Task: estimate the a search for surface states (r²SCAN) result for CuNbN2 [R-3m] (face: (0 1 2), atoms: as cut).
Answer: calculated part of the energy gap Eg taken up by surface states 0.17 eV, calculated extension of filled surface states into the gap from the valence band edge 0.17 eV and calculated extent of unoccupied surface states into the band gap 0.00 eV